{"compound": "AlAgS2O8", "space_group": "C2/m", "method": "r²SCAN", "cell volume per atom [Å3/atom]": 12}
{"compound": "GaInMgF6", "space_group": "P312", "method": "r²SCAN", "Bader partial charge averaged over Mg sites [e]": 1.79, "Bader partial charge averaged over In sites [e]": 0.99, "Bader partial charge averaged over Ga sites [e]": 2.18, "Bader partial charge averaged over F sites [e]": -0.83}
{"compound": "PdMgAs", "space_group": "F-43m", "method": "LDA", "total magnetic moment per atom [μB per atom]": 0.0}
{"compound": "Ga3Co2Mg2", "space_group": "C2/m", "system": "(001) plane strained biaxially by +1%", "method": "PBEsol", "density of states within about 0.2 eV of the Fermi energy [states/eV per atom]": 0.590, "strain energy Es [meV atom⁻¹]": 1.049, "⟨σ∥⟩ (tension positive) [GPa]": 1.153}
{"compound": "Tb3Cu3Sb4", "space_group": "I-43d", "method": "r2SCAN shifted to the HSE06 gap", "remark": "4f levels left out", "n∞": 4.62, "ε∞": 21.3, "optical constant n at 589 nm": 5.06, "direct optical absorption onset E_onset at 1 μm⁻¹ [eV]": 0.81, "calculated absorption onset energy minus bandgap [eV]": 0.23, "direct optical absorption onset E_onset at 10 μm⁻¹ [eV]": 1.40}
{"compound": "Mg3RhZn", "space_group": "Pmmn", "method": "r²SCAN", "shear elastic modulus [GPa]": 15.2, "Young's modulus [GPa]": 42.3, "Poisson's ratio": 0.39, "crystal density [g/cm^3]": 4.43, "bulk modulus B [GPa]": 64.6, "universal anisotropy index (5G_V/GR + KV/KR − 6)": 14}
{"compound": "BaFe2P2O8", "space_group": "P1", "method": "r2SCAN+U and HSE06", "remark": "signs depend on the cell's orientation", "piezo constant e11 [C/m2]": 0.15, "piezo constant e12 [C/m2]": -0.05, "piezo constant e13 [C/m2]": -0.01, "piezo constant e14 [C/m2]": 0.05, "piezo constant e15 [C/m2]": 0.05, "piezo constant e16 [C/m2]": -0.08}
{"compound": "Ir4As4TeS3", "space_group": "R3", "method": "r²SCAN", "hole eff. mass (directional harmonic avg.) [m_e]": 0.583, "median energy of optical transitions [eV]": 4.161}
{"compound": "AsTeCl", "space_group": "P63mc", "method": "PET-MAD-S 1.6+D3(BJ) (machine-learned potential)", "lowest zone-centre optic mode frequency (negative when imaginary) [cm⁻¹]": 27.78}
{"compound": "Ag3HSe2O8", "space_group": "P1", "method": "r²SCAN", "energy relative to competing phases [meV atom⁻¹]": 21}
{"compound": "MnYB", "space_group": "P4/nmm", "method": "r2SCAN+rVV10", "principal component of the electric field gradient at the boron site [×10²¹ V/m²]": 0.72, "ηQ(B)": 0.00, "B quadrupolar coupling constant CQ (absolute value) [MHz]": 0.704, "position of the highest-frequency peak in the boron NQR spectrum [MHz]": 0.352}
{"compound": "FeGeSe", "space_group": "P21/c", "method": "r²SCAN", "principal component of the electric field gradient at the iron site [×10²¹ V/m²]": 8.59, "ηQ(Fe)": 0.95, "principal component of the electric field gradient at the germanium site [×10²¹ V/m²]": -23.6, "ηQ(Ge)": 0.10, "Ge quadrupolar coupling constant CQ (absolute value) [MHz]": 112, "position of the highest-frequency peak in the germanium NQR spectrum [MHz]": 18.6}
{"compound": "InAlS3", "space_group": "P61", "system": "Mg on Al's site", "method": "the study of a defect (r2SCAN, against HSE06's band edges, with one trapped carrier's self-interaction removed)", "E_form (mid-gap Fermi level, growth conditions favoring the defect) [eV]": 0.82}
{"compound": "Sn4AlPt2", "space_group": "R-3m", "method": "r²SCAN", "Re(ε) at 633 nm": 0.87, "ε″(633 nm)": 31}
{"compound": "PdNi3Y2Ge4", "space_group": "P-4m2", "method": "r²SCAN", "median phonon energy weighted by contribution to the resistivity at 77 K [meV]": 13}
{"compound": "Rh4In3Sn", "space_group": "I4/mmm", "method": "r²SCAN", "stiffness matrix element C11 [GPa]": 245, "stiffness matrix element C12 [GPa]": 118, "stiffness matrix element C13 [GPa]": 148, "stiffness matrix element C33 [GPa]": 212, "stiffness matrix element C44 [GPa]": 76.2, "stiffness matrix element C66 [GPa]": 82.6}
{"compound": "HgCd4Se5", "space_group": "P3m1", "method": "HSE06", "calculated band-gap energy [eV]": 0.9}
{"compound": "C6H3Cl2OTl", "space_group": "C2", "method": "r2SCAN+rVV10", "minimum H–C interatomic distance [angstrom]": 1.08, "minimum C–O interatomic distance [angstrom]": 1.32, "shortest C–C distance [angstrom]": 1.39, "minimum C–Cl interatomic distance [angstrom]": 1.73, "minimum Tl–O interatomic distance [angstrom]": 2.54}
{"compound": "Cu2NbV3(PO4)6", "space_group": "P1", "method": "r2SCAN+U", "hole effective mass mh* at 15° from the b* axis [m_e]": 21}
{"compound": "VTeS", "space_group": "C2/m", "method": "r2SCAN+rVV10", "ρλ along the worst axis [×10⁻¹⁶ Ω m²]": 212}
{"compound": "Ti5Si3 on InP(001)", "method": "r2SCAN with HSE06 band edges", "remark": "this method failed a lab check: a barrier's change between two contacts on one III–V crystal; this method failed a lab check: a barrier's change between two nitrides or other such compounds on Si or Ge", "φBn [eV]": 0.508, "φBp [eV]": 0.828}
{"compound": "CsClF", "space_group": "I4/mmm", "method": "PBEsol", "static dielectric constant ε0": 9}
{"compound": "CsKPdH4", "space_group": "I-4m2", "system": "(100) surface, 9.1 Å film", "method": "HSE06", "separation of the film's two opposite outermost atomic planes [angstrom]": 7.909, "minimum atomic pair distance r_min [angstrom]": 1.630}
{"compound": "SnIrLa2", "space_group": "P21/m", "system": "Mössbauer hyperfine parameters of 119Sn", "method": "r²SCAN", "chemical isomer shift of tin relative to SnO2 or CaSnO3 [mm/s]": 2.03, "ΔEQ(Sn) [mm/s]": -1.56, "principal component of the electric field gradient at the tin site [×10²¹ V/m²]": 18.3, "ηQ(Sn)": 0.45}
{"compound": "MnSc3C3", "space_group": "Cmcm", "method": "r²SCAN", "shear elastic modulus [GPa]": 79}
{"compound": "Ga2CuPd4Ni", "space_group": "P4/mmm", "method": "r²SCAN", "d ln μ/d ln V of the magnetic moment μ": 7.16, "bulk modulus B [GPa]": 175}
{"compound": "VInO4-V", "system": "(100) plane strained biaxially by -0.75%", "method": "PBEsol", "lowest zone-centre optic mode frequency (negative when imaginary) [cm⁻¹]": 80.94, "average high-frequency dielectric constant": 6.898, "long-wavelength index of refraction (isotropic average)": 2.627}
{"compound": "TaRu3TiSr6O18", "space_group": "R3", "method": "r²SCAN", "largest atom-resolved magnetic moment [Bohr magnetons]": 1.46, "magnetization [T]": 0.00, "ferromagnetic stabilization energy relative to the lowest competing magnetic order [meV per magnetic atom]": -46}
{"compound": "CuYTe2", "space_group": "P3m1", "system": "Y self-interstitial (Y_i)", "method": "r2SCAN+rVV10 with HSE06 band edges", "remark": "further charges may be stable", "charge-state transition level (+2/+3) referenced to the VBM [eV]": 0.32, "charge-state transition level (+2/+3) under the CBM [eV]": 0.81}
{"compound": "Pt3NiY2Si4", "space_group": "P-4m2", "method": "r²SCAN", "remark": "metallic, and in good metals electrons carry most of the heat", "Pugh's ratio B/G": 2.94, "longitudinal sound velocity [km/s]": 5.04, "transverse elastic wave velocity vt [km/s]": 2.44, "mean sound velocity vm [km/s]": 2.74, "Debye temperature [K]": 319, "minimal lattice thermal conductivity (k_min) [W/(m·K)]": 0.85}
{"compound": "GeBr2F10", "space_group": "P21/c", "system": "(0 0 1) face, top layer a half-occupied layer of F, then a half-occupied layer of F, Br, F, F, a half-occupied layer of F, F, Ge, F, a half-occupied layer of F and F", "method": "r2SCAN+rVV10", "displacement of surface fluorine atoms away from the middle of the slab [angstrom]": 0.05}
{"compound": "ScLa2Te", "space_group": "R-3m", "method": "PBEsol", "bulk modulus B [GPa]": 40}